According to r2SCAN, Ho$_{2}$CdTe$_{4}$(100) (No. 227) (remark: may be polar) has a surface energy of 0.5 J/m2. At the r2SCAN level, TaNb$_{4}$In (No. 12) shows a minimum Nb–Nb interatomic distance of 2.78 Å, a first-neighbor distance r(Ta–Nb) of 2.85 Å and a first-neighbor distance r(Nb–In) of 2.94 Å.